DFT-r2SCAN predicts that SrCa2Pd8Pt [R-3m] has an electronic density of states at the Fermi level N(EF) of 0.67 per eV per atom.
DFT-r2SCAN predicts that tetragonal Ca2Pd4AlSi3 [P-4m2, no. 115] has an electronic density of states at the Fermi level N(EF) of 0.48 per eV per atom.
DFT-r2SCAN gives MnFe2 [Cmcm] an electronic density of states at the Fermi level N(EF) of 0.30 per eV per atom.
DFT-r2SCAN gives tetragonal Hf2AgZn [P4mm, no. 99] an electronic density of states at the Fermi level N(EF) of 0.30 per eV per atom.
DFT-r2SCAN predicts that hexagonal PrPdIn [P-62m, no. 189] has an electronic density of states at the Fermi level N(EF) of 0.90 per eV per atom.
DFT-r2SCAN predicts that tetragonal YSc3Cu4 [P4/mmm, no. 123] has an electronic density of states at the Fermi level N(EF) of 0.60 per eV per atom.
DFT-r2SCAN gives rhombohedral Co3Zn2Ga2 [R-3m, no. 166] an electronic density of states at the Fermi level N(EF) of 0.55 per eV per atom.
DFT-r2SCAN gives tetragonal Pd3CuBe2 [P4/mmm, no. 123] an electronic density of states at the Fermi level N(EF) of 0.23 per eV per atom.